r²SCAN with HSE06 band edges gives Si replacing B in Cd2B2O5 [P-1, #2] (Wyckoff position 2i (0.33, 0.33, 0.66), at the chemical potential limit that most favours the defect) a formation energy with Fermi level at valence band top (charge +1) of -1.63 eV and a formation energy with Fermi level at valence band top (charge -1) of 6.30 eV.
r²SCAN with HSE06 band edges predicts that Ni on Co's site in 2H-AgCoO2 [P63/mmc] (in the growth that favours it most) has a formation energy with Fermi level at valence band top (charge +1) of -1.05 eV, a formation energy with Fermi level at valence band top (charge 0) of 0.29 eV and a formation energy with Fermi level at valence band top (charge -1) of 2.06 eV.
r²SCAN with HSE06 band edges gives O vacancy in Ba2ScO3F [I4mm] (site 4b at 0 0.5 0.14, in the growth that favours it most) (remark: further charges may be stable) a formation energy with Fermi level at valence band top (charge +2) of -5.61 eV, a formation energy with Fermi level at valence band top (charge +1) of -2.78 eV and a formation energy with Fermi level at valence band top (charge 0) of 1.12 eV.
r²SCAN with HSE06 band edges predicts that Si replacing Ga in ZnGa2O4 spinel (at the chemical potential limit most favorable to the defect) (remark: further charges may be stable) has a formation energy with Fermi level at valence band top (charge +1) of -2.88 eV and a formation energy with Fermi level at valence band top (charge 0) of 1.49 eV.
r²SCAN with HSE06 band edges predicts that Ca replacing Y in B1 YN (at the chemical potential limit most favorable to the defect) has a formation energy with Fermi level at valence band top (charge 0) of 1.16 eV and a formation energy with Fermi level at valence band top (charge -1) of 1.16 eV.
r²SCAN with HSE06 band edges gives a Cu-on-Ag antisite in AgCuIn2S4 [I-42m, #121] (at the chemical potential limit most favorable to the defect) a formation energy with Fermi level at valence band top (charge 0) of 0.03 eV.
r²SCAN with HSE06 band edges gives Pm replacing Y in Y4Ti3GeO14 [R-3m, #166] (Wyckoff position 3a at (0, 0, 0), chemical potentials most favourable to the defect) a formation energy with Fermi level at valence band top (charge 0) of -0.02 eV.
r²SCAN+rVV10 with HSE06 band edges predicts that Al on Mg's site in BaMgBiF [P4/nmm] (in the growth that favours it most) has a formation energy with Fermi level at valence band top (charge +1) of -0.52 eV and a formation energy with Fermi level at valence band top (charge 0) of 0.96 eV.
r²SCAN+rVV10 with HSE06 band edges predicts that Ho replacing Sr in Sr2GaSiP [P2_1/m, #11] (site 2e, (x, y, z) = (0.23, 0.25, 0.96), μ limit with the lowest defect E_form) (remark: further charges may be stable) has a formation energy with Fermi level at valence band top (charge +1) of 0.55 eV and a formation energy with Fermi level at valence band top (charge 0) of 0.98 eV.
r²SCAN+rVV10 with HSE06 band edges predicts that Sn vacancy in MgIn2SnAs4 [I-42m] (in the growth that favours it most) has a formation energy with Fermi level at valence band top (charge +2) of 1.58 eV, a formation energy with Fermi level at valence band top (charge +1) of 2.18 eV, a formation energy with Fermi level at valence band top (charge 0) of 2.36 eV, a formation energy with Fermi level at valence band top (charge -1) of 3.64 eV and a formation energy with Fermi level at valence band top (charge -2) of 5.07 eV.
r²SCAN with HSE06 band edges predicts that a missing O atom in ZrO2 [P4_2/nmc, #137] (at the chemical potential limit most favorable to the defect) (remark: further charges may be stable) has a formation energy with Fermi level at valence band top (charge +2) of -8.15 eV, a formation energy with Fermi level at valence band top (charge +1) of -3.61 eV and a formation energy with Fermi level at valence band top (charge 0) of 0.82 eV.
r²SCAN with HSE06 band edges predicts that Sn on Zn's site in ZnSn2O5 [Cmcm] (in the growth that favours it most) (remark: further charges may be stable) has a formation energy with Fermi level at valence band top (charge +2) of -4.63 eV and a formation energy with Fermi level at valence band top (charge +1) of -1.98 eV.
r²SCAN with HSE06 band edges gives Y replacing Ce in cubic CeO2 (at the chemical potential limit most favorable to the defect) (remark: further charges may be stable) a formation energy with Fermi level at valence band top (charge +2) of -0.47 eV, a formation energy with Fermi level at valence band top (charge +1) of 0.37 eV and a formation energy with Fermi level at valence band top (charge -1) of 2.16 eV.
r²SCAN with HSE06 band edges gives a missing Hf atom in ordered Hf0.5Ti0.5O2 [P-1, #2] (at the chemical potential limit most favorable to the defect) a formation energy with Fermi level at valence band top (charge -3) of 12.20 eV and a formation energy with Fermi level at valence band top (charge -4) of 13.63 eV.
r²SCAN with HSE06 band edges gives Te replacing As in LaAs2 [Cc, #9] (Wyckoff position 4a at (0.2, 0.38, 0.1), chemical potentials most favourable to the defect) (remark: further charges may be stable) a formation energy with Fermi level at valence band top (charge +1) of -0.33 eV and a formation energy with Fermi level at valence band top (charge 0) of 0.71 eV.
r²SCAN with HSE06 band edges predicts that Pr replacing Sr in Sr2GaNbO6 [I4/m, #87] (at the chemical potential limit most favorable to the defect) (remark: further charges may be stable) has a formation energy with Fermi level at valence band top (charge +1) of -3.38 eV.
r²SCAN with HSE06 band edges predicts that As on C's site in B4C [Cm] (site 2a at 0.2 0 0.99, in the growth that favours it most) has a formation energy with Fermi level at valence band top (charge +1) of 1.68 eV, a formation energy with Fermi level at valence band top (charge 0) of 5.14 eV and a formation energy with Fermi level at valence band top (charge -1) of 8.04 eV.
r²SCAN with HSE06 band edges predicts that Al replacing Zn in LiNbO3-type ZnTiO3 (at the chemical potential limit most favorable to the defect) (remark: further charges may be stable) has a formation energy with Fermi level at valence band top (charge +1) of -2.94 eV.
r²SCAN+rVV10 with HSE06 band edges gives a missing Si atom in Tl4SiS4 [Cc, #9] (at the chemical potential limit most favorable to the defect) (remark: further charges may be stable) a formation energy with Fermi level at valence band top (charge +2) of -0.67 eV, a formation energy with Fermi level at valence band top (charge +1) of 0.21 eV, a formation energy with Fermi level at valence band top (charge 0) of 0.78 eV, a formation energy with Fermi level at valence band top (charge -2) of 2.96 eV and a formation energy with Fermi level at valence band top (charge -4) of 6.06 eV.
r²SCAN with HSE06 band edges gives a missing vanadium atom in CaZrV2O8 [I-4m2, #119] (2b lattice site, (x, y, z) = (0, 0, 0.5), growth limit where this defect forms most easily) a formation energy with Fermi level at valence band top (charge -4) of 17.85 eV and a formation energy with Fermi level at valence band top (charge -5) of 20.55 eV.
r²SCAN with HSE06 band edges gives Sb replacing Ge in AgGaGeS4 [I-4, #82] (at the chemical potential limit most favorable to the defect) a formation energy with Fermi level at valence band top (charge +1) of -0.28 eV, a formation energy with Fermi level at valence band top (charge 0) of 1.13 eV and a formation energy with Fermi level at valence band top (charge -1) of 2.78 eV.
r²SCAN+rVV10 with HSE06 band edges predicts that Mg replacing Y in YSc2In3Se6 [C2/m, #12] (at the chemical potential limit most favorable to the defect) has a formation energy with Fermi level at valence band top (charge 0) of 0.15 eV and a formation energy with Fermi level at valence band top (charge -1) of 0.15 eV.
r²SCAN with HSE06 band edges gives Mg replacing Cu in Cu2CdSiSe2S2 [C2, #5] (at the chemical potential limit most favorable to the defect) a formation energy with Fermi level at valence band top (charge +1) of -0.12 eV, a formation energy with Fermi level at valence band top (charge 0) of 1.73 eV and a formation energy with Fermi level at valence band top (charge -1) of 4.35 eV.
r²SCAN with HSE06 band edges gives O replacing N in Ba2Si5N8 [Pmn2_1, #31] (Wyckoff position 2a at (0, 0.8, 0.84), chemical potentials most favourable to the defect) a formation energy with Fermi level at valence band top (charge +1) of -1.76 eV and a formation energy with Fermi level at valence band top (charge 0) of 2.18 eV.
r²SCAN with HSE06 band edges gives F replacing O in RbDyO2 [R-3m, #166] (at the chemical potential limit most favorable to the defect) a formation energy with Fermi level at valence band top (charge +1) of -2.52 eV and a formation energy with Fermi level at valence band top (charge 0) of 2.51 eV.
r²SCAN+rVV10 with HSE06 band edges predicts that In replacing Cd in Ag2CdSiSe4 [I-42m, #121] (at the chemical potential limit most favorable to the defect) (remark: further charges may be stable) has a formation energy with Fermi level at valence band top (charge +1) of -0.31 eV and a formation energy with Fermi level at valence band top (charge -1) of 2.28 eV.
r²SCAN+rVV10 with HSE06 band edges gives In on Ag's site in Ag2In2Se3S [C2] (in the growth that favours it most) (remark: further charges may be stable) a formation energy with Fermi level at valence band top (charge +2) of -0.51 eV, a formation energy with Fermi level at valence band top (charge +1) of 0.61 eV and a formation energy with Fermi level at valence band top (charge 0) of 1.76 eV.
r²SCAN+rVV10 with HSE06 band edges predicts that a missing S atom in Sb2TeS2 [R3m, #160] (Wyckoff position 3a at (0, 0, 0.83), chemical potentials most favourable to the defect) (remark: further charges may be stable) has a formation energy with Fermi level at valence band top (charge +2) of -1.05 eV and a formation energy with Fermi level at valence band top (charge 0) of 0.65 eV.
r²SCAN with HSE06 band edges predicts that La replacing Ca in CaSc2O4 [Fd-3m, #227] (at the chemical potential limit most favorable to the defect) (remark: further charges may be stable) has a formation energy with Fermi level at valence band top (charge +1) of -4.25 eV.
r²SCAN+rVV10 with HSE06 band edges predicts that a missing Se atom in monoclinic As2Se3 [P2_1/c, #14] (site 4e, (x, y, z) = (0.13, 0.62, 0.6), μ limit with the lowest defect E_form) (remark: further charges may be stable) has a formation energy with Fermi level at valence band top (charge +2) of 0.28 eV, a formation energy with Fermi level at valence band top (charge +1) of 0.82 eV, a formation energy with Fermi level at valence band top (charge 0) of 0.72 eV, a formation energy with Fermi level at valence band top (charge -1) of 2.41 eV and a formation energy with Fermi level at valence band top (charge -2) of 4.78 eV.
r²SCAN+rVV10 with HSE06 band edges gives a S-on-As antisite in As2SeS2 [P2_1/c, #14] (site 4e, (x, y, z) = (0.05, 0.13, 0.28), μ limit with the lowest defect E_form) (remark: further charges may be stable) a formation energy with Fermi level at valence band top (charge +1) of 0.10 eV, a formation energy with Fermi level at valence band top (charge 0) of 1.11 eV and a formation energy with Fermi level at valence band top (charge -1) of 2.05 eV.
r²SCAN+rVV10 with HSE06 band edges gives a H interstitial defect in ordered CuInTe1.5S0.5 [C2, #5] (at the chemical potential limit most favorable to the defect) a formation energy with Fermi level at valence band top (charge +1) of 1.23 eV and a formation energy with Fermi level at valence band top (charge -1) of 2.49 eV.